Calculated properties

Calculations on Sc2S3 (space group R-3) with r²SCAN yield an incompressibility of 67 GPa.

Calculations on BaSr6Au3 (space group P21/m) with r²SCAN yield a formation enthalpy of -0.47 eV/atom.

Calculations on the (01-15) surface of Ag2ReCl6 (space group R-3) with r2SCAN+rVV10 yield a surface formation energy of 0.28 J/m2.

Calculations on K2Na3TlBr6 (space group C2/m) with r2SCAN shifted to the HSE06 gap with spin–orbit coupling yield an index of refraction for b-polarized light (589 nm) of 1.81, a refractive index at 589 nm for light polarized at 52° to a of 1.82 and a principal index of refraction at λ = 589 nm with vibration direction 37° from c of 1.84.

Calculations on Sr3SmRhO6 (space group R-3c, rhombohedral) with r²SCAN yield a gravimetric heat capacity at constant volume (298 K) of 0.375 J/g·K.

With LDA, we obtain for titania(B) (uniaxially strained by +1% along [010]) a calculated energy gap of 2.67 eV. Measurements on TiO2 (TiO2 (B), C2/m) find a band gap of 3.0 eV (n-type).

With r²SCAN, we obtain for Pr3NdZr4O14 (space group R-3m, rhombohedral) a 5d orbital population per Pr atom (occupied states) of 1.2, a Pr 5d-band center vs. VBM (occupied states) of -2.35 eV, a 5d orbital population per Nd atom (occupied states) of 1.2, a Nd 5d-band center vs. VBM (occupied states) of -2.34 eV, a 4d orbital population per Zr atom (occupied states) of 1.7 and a Zr 4d-band center vs. VBM (occupied states) of -2.78 eV.

Calculations on Nb12Sn3As (space group Pmmm) with r²SCAN yield a N(E_F) of 1.20 per eV per atom.

Calculations on TiNb (space group Cmmm, orthorhombic) with r2SCAN, from the Fermi surface yield a directionally averaged Drude plasma energy of 6.50 eV.

With GGA-PBEsol, we obtain for Hf3ZrTi2N6 (space group P-6m2) an elastic constant C33 of 585.1 GPa, an elastic constant C44 of 108.5 GPa, a Poisson's ratio (Voigt–Reuss–Hill average) of 0.262, a longitudinal wave velocity of the polycrystalline aggregate of 6.837 km/s, a polycrystalline transverse sound velocity of 3.882 km/s and a Debye temperature (elastic) of 581.2 K.

Calculations on TaMoMn4Al2 (space group P4/mmm) with GGA-PBEsol yield a volume of 12.7 Å3/atom.

Calculations on substitutional lithium on the magnesium site (LiMg) in ilmenite-type magnesium metagermanate with HSE (remark: further charges may be stable) yield an ε(+/0) − E_v of 0.52 eV, an E_c − ε(+/0) of 5.42 eV, an ε(0/-) − E_v of 0.89 eV and an E_c − ε(0/-) of 5.05 eV.

With r²SCAN, we obtain for monazite praseodymium orthophosphate a second-order elastic constant C44 of 54.5 GPa, a second-order elastic constant C55 of 49.6 GPa, a second-order elastic constant C66 of 52.5 GPa, a second-order elastic constant C15 of -1.3 GPa, a second-order elastic constant C25 of -18.6 GPa and a second-order elastic constant C35 of -16.4 GPa.

With r2SCAN+rVV10, we obtain for HgPtTeO6 (space group P-31c, trigonal) a formation enthalpy of -0.84 eV/atom.

Calculations on ZrCu2Ge2 (space group I4/mmm, tetragonal) with r²SCAN yield a CIE L* of 79, a CIELAB red-green coordinate a* of -3, a b* of 7 and a chroma C* of 7.

With r²SCAN, we obtain for Y2Rh5AgGe2 (space group P4/mbm, tetragonal) a free-carrier plasma energy without interband screening of 3.49 eV, a minimum principal-axis bare plasma energy ħω_p,min of 2.85 eV, a lowest plasmon energy of 12.49 eV, a −Re(ε)/Im(ε) at a wavelength of 633 nm of 0.17, a solar-weighted absorptance of an optically thick sample of 43 % and a visible light transmission (VLT) through a 10 nm film of 24 %.

With r2SCAN+rVV10, we obtain for Au2Sb3Xe2F19 (space group P-1, triclinic) a mean atoms-in-molecules (AIM) charge on Au of 1.07 e, a mean atoms-in-molecules (AIM) charge on Sb of 3.39 e, a mean atoms-in-molecules (AIM) charge on Xe of 0.41 e and a mean atoms-in-molecules (AIM) charge on F of -0.69 e.

With r2SCAN+rVV10 with HSE06 band edges, we obtain for F-43m AlAs(111)A grown on P-62m CaAgP(10-10) an E_v(AlAs) - E_v(CaAgP) of -1.06 eV and an E_c(AlAs) - E_c(CaAgP) of 0.78 eV.

Calculations on Mo2ReSSe5 (space group Cm, monoclinic) (ε_biax = -0.8% in the (001) plane) with r2SCAN+rVV10 yield an electronic DOS in a window of about ±0.2 eV centered on the Fermi energy of 0.467 states/eV per atom, an energy difference ΔE with respect to the unstrained lattice of 1.331 meV atom⁻¹ and an average in-plane stress (tensile positive) of -1.269 GPa.

Calculations on CaMn2P2 (space group I4/mmm, tetragonal) with HSE yield a calculated smallest direct gap of 1.23 eV.

Calculations on barium nickelate (space group R-3m, rhombohedral) with r2SCAN+U yield a crystallographic density D_x of 6.38 g cm⁻³ and a total density of states (TDOS) at E_F of 0.523 per eV per atom.

With r2SCAN+rVV10 shifted to the HSE06 gap, we obtain for CsHgSbCl6 (space group P312, trigonal) an E_onset (direct absorption, α = 1/μm) of 3.71 eV, a calculated offset of the absorption onset above the band gap of 0.23 eV, an E_onset (direct absorption, α = 10/μm) of 4.58 eV, an absorption coefficient at 589 nm from direct transitions of 0.00 per μm and an ideal solar conversion efficiency of a 0.5 micron thick PV cell without phonon-assisted absorption of 0.3 %.

Calculations on a (101)-oriented FeCo3Ga2 surface (space group P4/mmm, tetragonal) (10.8 Å thick film) with r²SCAN yield a mean NN distance of 2.442 Å, a height difference between the highest and lowest nuclei in the film of 9.896 Å and a shortest interatomic distance of 2.415 Å.

With r2SCAN with spin–orbit coupling, we obtain for positive charge carriers (holes) in BaYGe4N7 (space group P6_3mc, hexagonal) a peak relaxation-time-normalized power factor at 300 K of 19 ×10¹⁰ W/(m K² s), a peak relaxation-time-normalized power factor at 600 K of 28 ×10¹⁰ W/(m K² s) and a peak relaxation-time-normalized power factor at 900 K of 35 ×10¹⁰ W/(m K² s).

With r2SCAN+DMFT at 600 K with a fixed double counting, paramagnetic, we obtain for Ni11Sb (space group P-3m1, trigonal) (double counting: fixed, bands: r2scan, kelvin: 600) a charge gap of the paramagnetic DMFT solution of 0.0 eV and a max. local √⟨m_z²⟩ (DMFT) of 1.02 μB.

Calculations on CaPdAuGe (space group P4/nmm, tetragonal) with r²SCAN yield a 4d orbital population per Pd atom (occupied states) of 9.3, an E_F-referenced center of mass of the occupied Pd 4d partial DOS of -3.82 eV, a 5d orbital population per Au atom (occupied states) of 9.8, an E_F-referenced center of mass of the occupied Au 5d partial DOS of -4.40 eV, a 4s orbital population per Ge atom (occupied states) of 1.6 and an E_F-referenced center of mass of the occupied Ge 4s partial DOS of -8.99 eV.

With r2SCAN+U, we obtain for NaSr2PuO6 (space group P2_1/c, monoclinic) an absolute value of the spin moment μ_S at the Pu site (SOC included) of 1.13 μB and a net spin moment with SOC of 0.97 μB per formula unit.

Calculations on K2LiPuBr6 (space group P2_1/c, monoclinic) with r2SCAN+rVV10 yield a μ_Pu of 4.80 μB.

With r²SCAN, we obtain for In2Sn2O7 (space group Fd-3m) an ε(0) of 26.5.

With HSE, we obtain for Zn2AuInSn2Te8 (space group P-4, tetragonal) a calculated smallest direct gap of 0.93 eV.

Calculations on Ba2Sr3Zn2 (space group Cmmm, orthorhombic) with r²SCAN yield an ε″ (interband, 0.5 eV) of 45, an ε″ (interband, 0.75 eV) of 31, an ε″ (interband, 1 eV) of 24, an ε″ (interband, 1.25 eV) of 18, an ε″ (interband, 1.5 eV) of 15 and an ε″ (interband, 2 eV) of 7.3.

With r²SCAN, we obtain for RhPt6Au (space group P4/mmm, tetragonal) an electric field gradient V_zz at Rh of -1.83 ×10²¹ V/m² and a (V_xx − V_yy)/V_zz at the Rh site of 0.00.